First-principles data

CuLa2S5Sc in Cmc21, non-spin-polarized / GGA-PBE / enthalpy of formation: -1.8 eV/atom